{"compound": "monoclinic Ba6As2NTe", "space_group": "P21/c, No. 14", "method": "r2SCAN+rVV10", "ΔE_hull [meV/atom]": 113, "energy of cohesion [eV/atom]": 3.87, "N(E_F) [per eV per atom]": 0.23, "bare electronic specific heat coefficient γ [mJ/(mol K²)]": 5.4, "volumetric mass density [g cm⁻³]": 5.03, "spin-orbit-corrected formation energy per atom [eV/atom]": -1.195}
{"compound": "trigonal GaMoTaC", "space_group": "P-3m1, No. 164", "method": "r2SCAN", "ΔE_hull [meV/atom]": 83, "energy of cohesion [eV/atom]": 6.36, "N(E_F) [per eV per atom]": 0.43, "bare electronic specific heat coefficient γ [mJ/(mol K²)]": 4.08, "volumetric mass density [g cm⁻³]": 10.86, "spin-orbit-corrected formation energy per atom [eV/atom]": -0.354}